{"compound": "trivanadium pentoxide", "space_group": "P2₁/c, monoclinic", "method": "r2SCAN+U", "conventional cell volume (32 atoms) [Å³]": 359.0, "volume per atom [Å³]": 11.22}
{"compound": "cesium hexabromouranate(IV)", "space_group": "Fm3̄m, cubic", "method": "r2SCAN meta-GGA", "conventional cell volume (36 atoms) [Å³]": 1407}